We ran r2SCAN meta-GGA on vanadium arsenide (VAs) (space group I41md) and found that its perceptual lightness L* is 74, its redness (a*) is 2, its CIELAB b* (+ yellow, − blue) is 3 and its chroma in the CIE L*a*b* colour space is 4.

When HfMo2Ga2 (space group P4/mbm) is calculated with r2SCAN meta-GGA, the perceptual lightness L* is 76, the redness (a*) is -3, the CIELAB b* (+ yellow, − blue) is -1 and the chroma in the CIE L*a*b* colour space is 3.